Simulation summary

We ran r2SCAN on YSc3Zn2 in Pmc2_1, #26 and found that its optical absorption per unit volume of a small spherical particle in water between 400 and 700 nm is 20 μm²/μm³ and its optical absorption per unit volume of a small spherical particle in water between 700 and 1350 nm is 4.8 μm²/μm³. When Sb2O2Se in I4/mmm, #139 is calculated with r2SCAN, the basal-plane hole effective mass is 0.38 mₑ and the hole mass parallel to the c-axis is 16 mₑ. When the vacancy-Sn pair (V(Hf)–Sn(Hf)) in monoclinic hafnia in P2_1/c, #14 is calculated with r2SCAN (remark: Sn_Hf–v_Hf(-4) may not be converged; Sn_Hf–v_Hf can rearrange into a lower defect), the metastable (3-/4-) transition level above the valence band is 1.25 eV and the metastable (4-/5-) transition level above the valence band is 4.44 eV. We ran r2SCAN + spin-orbit coupling on Na2HgPdF6 in P1, #1 and found that its valence-band spin splitting Δv is 4 meV and its spin splitting ΔCB is 0.00 meV. When Mg2CoWO6 in P2_1/c, #14 is calculated with r2SCAN+U, the absolute value of eQV_zz/h at the cobalt nucleus is 88.8 MHz, the highest NQR transition frequency for Co is 17.9 MHz, the Vzz(W) is -8.08 ×10²¹ V/m² and the η of the EFG at W is 0.68. We ran r2SCAN+rVV10 on C8H3BrO4Zn in P2_1/c, #14 and found that its atomic volume is 11.9 Å3/atom. When C2H4O2N2 in P2_1/c, #14 is calculated with r2SCAN+rVV10, the hull distance is 232 meV/atom, the cohesion energy is 4.46 eV per atom and the ρ_calc is 1.71 g/cm3. We ran MACE-MPA-0 (machine-learned potential) on La3In2Si in P-3m1, #164 and found that its bulk modulus K is 54 GPa. When NiCoP4O12 (nickel cobalt cyclotetraphosphate) in C2/c, #15 is calculated with r2SCAN+U shifted to the HSE06 gap, the lowest photon energy with direct absorption coefficient α_dir ≥ 1 μm⁻¹ is 5.98 eV, the computed absorption onset relative to the band gap is 0.93 eV, the α_dir(589 nm) is 0.00 per μm and the ideal PCE at 0.5 μm absorber thickness (direct transitions only) is 0.0 %. We ran r2SCAN+rVV10 on Y8SbP3Te4 in R-3m, #166 and found that its atomic volume is 26.6 Å3/atom. When BaSrAuSi3 in Fmmm, #69 is calculated with r2SCAN, the nearest-neighbour spacing d(Si–Si) is 2.39 Å, the closest Au–Si contact distance is 2.44 Å, the closest Ba–Si contact distance is 3.39 Å and the closest Sr–Au contact distance is 3.44 Å. When Pt4Sn5 in P6_3/mmc, #194 is calculated with r2SCAN, the Fermi-level DOS including spin-orbit effects is 0.31 per eV per atom. When C13H10Cl2N2O in P-1, #2 is calculated with r2SCAN+rVV10 shifted to the HSE06 gap, the lowest photon energy with direct absorption coefficient α_dir ≥ 1 μm⁻¹ is 3.50 eV, the computed absorption onset relative to the band gap is 0.04 eV, the lowest photon energy with direct absorption coefficient α_dir ≥ 10 μm⁻¹ is 3.54 eV, the α_dir(589 nm) is 0.00 per μm and the ideal PCE at 0.5 μm absorber thickness (direct transitions only) is 1.1 %. We ran r2SCAN on Nb6WIn in Pm-3, #200 and found that its ε′(633 nm) is -5.5 and its imaginary part of the dielectric constant at a wavelength of 633 nm is 28. We ran r2SCAN on SrAl2Te4 in I422, #97 and found that its wavenumber of the lowest-lying optical phonon at the Brillouin zone centre (negative if imaginary) is 40.55 cm-1, its average κL at room temperature is 1.431 W/(m K), its κL (⊥ c, 300 K) is 0.815 W/(m K), its phonon thermal conductivity along the c-axis at room temperature is 2.664 W/(m K) and its mean phonon thermal conductivity κph at room temperature, excluding phonon-isotope scattering is 1.445 W/(m K). When BaSnN2 in I-42d, #122 is calculated with rev-vdW-DF2, the formation energy per atom is -0.36 eV per atom. When RbK2ReO4 in I-4, #82 (at 10 gigapascals) is calculated with HISS, the computed energy band gap is 4.49 eV. When SrNiBi2 in P4/nmm, #129 is calculated with r2SCAN+rVV10, the 450 nm reflectance is 43 %, the 550 nm reflectance is 50 %, the 633 nm reflectance is 60 % and the 650 nm reflectance is 61 %. When CuScTe2 in R3m, #160 is calculated with r2SCAN+rVV10 (remark: without LO-TO splitting), the highest phonon wavenumber at q = 0 (without LO–TO splitting) is 264 cm-1. When Sc6SeO12 in R-3, #148 is calculated with r2SCAN, the electron polaron coupling constant α is 3.11, the electron-polaron binding energy Eb is 259 meV, the effective mass of the electron polaron is 3.9 mₑ and the average energy of the polar longitudinal-optic modes is 80 meV. We ran PBEsol on InMn4NiSe8 in F-43m, #216 and found that its magnetization M is 0.98 μ_B/atom. We ran r2SCAN on Ni3C (nickel carbide) in P6_322, #182 and found that its absorptive part ε2 of the interband dielectric function averaged from 800 to 2500 nm is 35. We ran r2SCAN on MnPt4Al3 in R-3m and found that its imaginary part of the dielectric constant due to interband transitions at 0.5 eV is 92, its imaginary part of the dielectric constant due to interband transitions at 0.75 eV is 67, its imaginary part of the dielectric constant due to interband transitions at 1 eV is 30, its imaginary part of the dielectric constant due to interband transitions at 1.25 eV is 15, its imaginary part of the dielectric constant due to interband transitions at 1.5 eV is 13 and its imaginary part of the dielectric constant due to interband transitions at 2 eV is 8.9. We ran r2SCAN + spin-orbit coupling on Co2PdGa3 in P4/mmm, #123 and found that its spin contribution to the magnetization is 0.24 T. When V9Mo in C2/m, #12 is calculated with r2SCAN, the bare plasma frequency ωpl is 4.52 eV, the root-mean-square Fermi velocity is 2.93 ×10⁵ m/s, the minimum plasma frequency is 4.26 eV and the ħω_p (max) is 4.71 eV. When BaLa2Mg9 in R-3m, #166 is calculated with r2SCAN, the L* value is 84, the redness (a*) is 2, the b* is 2 and the C* value in CIELAB color space is 3. When PtGa2Al6 in Immm, #71 is calculated with r2SCAN, the rigidity modulus is 46.0 GPa, the Young's modulus is 118 GPa, the transverse contraction ratio is 0.29, the ρ_calc is 5.13 g/cm3, the bulk modulus −V(∂P/∂V) is 91.7 GPa and the universal elastic anisotropy (AU) is 0.88. We ran r2SCAN on AgBi2F11 in Ibam, #72 and found that its imaginary part of the dielectric constant due to interband transitions at 3 eV is 1.3 and its imaginary part of the dielectric constant due to interband transitions at 5 eV is 0.27. We ran r2SCAN on WRh4Pt4 in I4/mmm (remark: metallic, and in good metals electrons carry most of the heat) and found that its ratio of bulk to shear moduli (K/G) is 2.10, its P-wave velocity VP is 5.20 km/s, its speed of sound (transverse waves) is 2.81 km/s, its Debye velocity is 3.13 km/s, its Debye temperature TD is 382 K and its κL,min is 1.0 W/(m K). We ran r2SCAN+rVV10 on MoGaAl in Amm2, #38 and found that its ρ_calc is 7.16 g/cm3, its E_hull (compound itself excluded from the hull) is 9 meV/atom, its cohesion energy is 4.53 eV per atom and its electronic density of states at the Fermi level N(EF) is 0.22 per eV per atom. When ZrSiTe (zirconium silicon telluride) in P4/nmm, #129 is calculated with HSE06 + spin-orbit coupling, the σaa/τ at zero doping and T = 300 K is 350 ×10¹⁸ per Ω m s, the σaa/τ at zero doping and T = 600 K is 340 ×10¹⁸ per Ω m s, the σaa/τ at zero doping and T = 900 K is 340 ×10¹⁸ per Ω m s, the intrinsic σ/τ along c at room temperature is 36 ×10¹⁸ per Ω m s, the intrinsic σ/τ along c at 600 K is 36 ×10¹⁸ per Ω m s and the intrinsic σ/τ along c at 900 K is 37 ×10¹⁸ per Ω m s. When an a-Hf2Lu2O7/4H-SiC stack is calculated with r2SCAN (remark: a learned potential made the glass), the density of the dielectric is 9.002 g/cm3 and the ion-clamped dielectric constant of the insulator is 3.816.